Computed values

Calculations on the Nb-Al-Sn compound Nb₂AlSn₃ [Fdd2] with DFT-HSE06 yield a unit cell volume of 1040 Å³ and a number of formula units Z of 8.
Calculations on delafossite LaCuO₂ with r2SCANh yield a unit cell volume (hexagonal axes, 12 atoms) of 216.5 Å³.
Calculations on calcium yttrium cobalt oxide (Ca₉Y₃Co₄O₂₄) [P1] with r2SCAN+U yield a unit cell volume (40 atoms) of 497.2 Å³.
Calculations on the Co-Ga compound Co₃Ga₂ [R-3m] with DFT-PBEsol yield a unit cell volume (hexagonal axes) of 172.7 Å³, a number of formula units Z of 3 and a volume per atom of 11.51 Å³.
With DFT (LDA), we obtain for zinc blende beryllium oxide a unit cell volume of 53.14 Å³, a number of formula units Z of 4 and a volume per atom of 6.642 Å³.
With PET-OMat-S (machine-learned potential), we obtain for the Ni-In-Sn compound Ni₈InSn₂ [Immm] a unit cell volume (22 atoms) of 303.8 Å³.
Calculations on calcium strontium zinc nitride (CaSrZnN₂) [I4mm] with PET-OMat-S (machine-learned potential) yield a unit cell volume of 180.4 Å³, a number of formula units Z of 2 and a volume per atom of 18.04 Å³.
With HSEsol, we obtain for α-VIr a unit cell volume (8 atoms) of 106.2 Å³.
Calculations on rubidium sodium gold sulfide (RbNa₂AuS₂) [C2/c] with DFT-HSE06 yield a unit cell volume (24 atoms) of 623.8 Å³.
Calculations on the Ti-Ru-Pt compound Ti₃Ru₂Pt [P4/mmm] with DFT-r2SCAN yield a unit cell volume of 88.92 Å³ and a number of formula units Z of 1.
With EAM (force field), we obtain for Fe2Co3Pt3Ni4 [P-1] a unit cell volume of 139.9 Å³ and a number of formula units Z of 1.
Calculations on calcium hydride [Fm-3m] with PBEsol+D3 yield a unit cell volume of 150.7 Å³ and a number of formula units Z of 4.
With DFT-r2SCAN, we obtain for Th(OH)₂F₂ [P4₂/mbc] a unit cell volume of 378.6 Å³ and a number of atoms in the cell of 28.
Calculations on K₂ZrSb₂O₆ [R-3m] with DFT-r2SCAN yield a unit cell volume (hexagonal axes) of 586.7 Å³ and a number of atoms in the cell of 33.
Calculations on AgSbTe2 [Amm2] with DFT-PBEsol yield a unit cell volume of 212.8 Å³, a number of atoms in the cell of 8 and a volume per atom of 26.60 Å³.
Calculations on titanium diselenide [R3m] with r2SCAN+D3(BJ) yield a unit cell volume (hexagonal axes, 9 atoms) of 198.2 Å³.
With SevenNet-0 (machine-learned potential), we obtain for gallium aluminum arsenide (Ga₂AlAs₃) [F222] a unit cell volume (Z = 4) of 461.0 Å³.
With DFT-PBEsol, we obtain for the Fe-Pt-Co compound Fe₂PtCo [Pmmm] a unit cell volume of 48.63 Å³ and a number of formula units Z of 1.
Calculations on Ca3Ru4Ga4 [I-43m] with DFT-r2SCAN yield a unit cell volume of 443.1 Å³ and a number of formula units Z of 2.
Calculations on BaNi4O8 [P-3m1] with r2SCAN+U yield a unit cell volume of 171.3 Å³ and a number of formula units Z of 1.
With rVV10, we obtain for ErSCl [Pmmn] a unit cell volume of 157.3 Å³ and a number of atoms in the cell of 6.
Calculations on Sc2ZnGa [P4/mmm] with DFT-r2SCAN yield a unit cell volume (Z = 1) of 74.00 Å³ and a volume per atom of 18.50 Å³.
Calculations on Hg·NH₃ [Aem2] with r2SCAN+rVV10 yield a unit cell volume (Z = 4) of 228.2 Å³.
With PET-MAD-S 1.6 (machine-learned potential), we obtain for RbClF2 [R-3m] a unit cell volume (hexagonal axes, 12 atoms) of 228.2 Å³.
With DFT-PBEsol, we obtain for the Ta-Hf compound TaHf₆ [I4/mmm] a unit cell volume (14 atoms) of 294.3 Å³ and a volume per atom of 21.02 Å³.
With r2SCANh, we obtain for NaInO2 [R-3m] a unit cell volume (hexagonal axes) of 147.0 Å³, a number of atoms in the cell of 12 and a volume per atom of 12.25 Å³.
With DFT-HSE06, we obtain for rhodium diarsenide [P2₁/c] a unit cell volume (Z = 4) of 205.4 Å³ and a volume per atom of 17.12 Å³.
With r2SCAN+rVV10, we obtain for Bi₃SbTe₆ [R3m] a unit cell volume (hexagonal axes, Z = 3) of 1035 Å³.
Calculations on thallium tetrathiophosphate [Pnma] with revPBE (remark: it relaxed far from the starting structure) yield a unit cell volume of 1104 Å³ and a number of formula units Z of 4.
With vdW-DF3-opt1, we obtain for tungsten vanadium sulfide (WVS₄) [Cmm2] a unit cell volume (Z = 2) of 207.8 Å³.
With DFT-r2SCAN, we obtain for rubidium chromium sulfide (Rb₃CrS₄) [P-42₁c] a unit cell volume of 500.3 Å³, a number of atoms in the cell of 16 and a volume per atom of 31.27 Å³.
With SevenNet-0 (machine-learned potential), we obtain for the Sc-Co-Au compound ScCo₄Au [F-43m] a unit cell volume of 324.1 Å³ and a number of atoms in the cell of 24.